DFT results

SrCa5O6 [C2/m] by r2SCAN meta-GGA -> total spin moment 0.00 μB per formula unit
ScRh3HgIn [P3m1] by r2SCAN meta-GGA -> total spin moment 0.00 μB per formula unit
LiAlSi2N4 [Cmc2_1] by r2SCAN meta-GGA -> total spin moment 0.00 μB per formula unit
InSbO3 [Pccn] by r²SCAN+rVV10 -> total spin moment 0.00 μB per formula unit
LiCrUS4 [Imma] by r2SCAN meta-GGA -> total spin moment 5.00 μB per formula unit
Rb2PbO3 [Cmc2_1] by r²SCAN+rVV10 -> total spin moment 0.00 μB per formula unit
K3NaPt2As4 [Pmmn] by r²SCAN+rVV10 -> total spin moment 0.00 μB per formula unit
Nd2Zn4Ga2As7 [P-3m1] by r2SCAN meta-GGA (remark: 4f moments left out) -> total spin moment 0.00 μB per formula unit
NaLi2CeSb2 [P-3m1] by r2SCAN meta-GGA -> total spin moment 0.00 μB per formula unit
Cu2NiSiO4 [P2/m] by GGA-PBEsol (remark: other calculations of this phase find no net moment) -> total spin moment 2.0 μB per formula unit
FeNiAs6 [C2/m] by GGA-PBE -> total spin moment 0.00 μB per formula unit
CrFeB2 [Amm2] by SCAN -> total spin moment 2.82 μB per formula unit
LuCuO3 [Pbcm] by r²SCAN+U+rVV10 -> total spin moment 0.00 μB per formula unit
Li2BeH4 [I-42d] by r2SCAN meta-GGA -> total spin moment 0.00 μB per formula unit
CoNiCu [C2] by r²SCAN+rVV10 (remark: another spin order may be lower) -> total spin moment 2.49 μB per formula unit
CaFe2B2O7 [R-3c] by PBE+U -> total spin moment 0.00 μB per formula unit
Ru2Ag3As5 [P-1] by r²SCAN+rVV10 -> total spin moment 0.00 μB per formula unit
YScAl2O6 [Pmn2_1] by r2SCAN meta-GGA -> total spin moment 0.00 μB per formula unit
Rb2NiF6 [Fm-3m] by r²SCAN+rVV10 -> total spin moment 0.00 μB per formula unit
Bi7MoSi8O28 [P1] by r2SCAN meta-GGA (remark: the magnetic order is undecided) -> total spin moment 3.00 μB per formula unit
BaCaGe [Pnma] by r2SCAN meta-GGA -> total spin moment 0.00 μB per formula unit
Be4OF6 [Pmn2_1] by r²SCAN+rVV10 -> total spin moment 0.00 μB per formula unit
Fe3Sb2 [C2/m] by r²SCAN+rVV10 (remark: the magnetic order is undecided) -> total spin moment 7.83 μB per formula unit
Ti3TaN [Pm] by r2SCAN meta-GGA -> total spin moment 0.00 μB per formula unit
AgBiCl6 [R-3] by r2SCAN meta-GGA -> total spin moment 0.00 μB per formula unit
Na2PdTe2 [C2/m] by r2SCAN meta-GGA -> total spin moment 0.00 μB per formula unit
KOsF6 [R-3] by HSE06 hybrid DFT (remark: other calculations of this phase find no net moment) -> total spin moment 3.00 μB per formula unit
Zn2GeSiP4 [I-4] by r²SCAN+rVV10 -> total spin moment 0.00 μB per formula unit
Sc4Co4Ge5Si2 [I4/mmm] by GGA-PBE -> total spin moment 0.00 μB per formula unit
Co2Ag3Cu [P2/m] by DFT-LDA (remark: another spin order may be lower) -> total spin moment 3.27 μB per formula unit
Ba2Co2Al [C2] by GGA-PBE -> total spin moment 0.00 μB per formula unit
Cs2Pr6MgBr20 [Fm-3m] by r²SCAN+rVV10 (remark: 4f moments left out) -> total spin moment 0.00 μB per formula unit